r²SCAN gives TaLuN2 [P-6m2, hexagonal] a volume of the unit cell of 46.12 Å³, a number of atoms in the cell of 4 and a volume per atom of 11.53 Å³.
GGA-PBEsol gives Na2SiSeO6 [R3, rhombohedral] a volume of the unit cell (hexagonal axes, Z = 3) of 319.6 Å³ and a volume per atom of 10.65 Å³.
r²SCAN+rVV10 predicts that CsCmS4 [P4/nbm] has a volume of the unit cell (12 atoms) of 311.5 Å³.
r²SCAN+rVV10 gives LaKSe2 [R-3m, rhombohedral] a volume of the unit cell (hexagonal axes, Z = 3) of 381.7 Å³.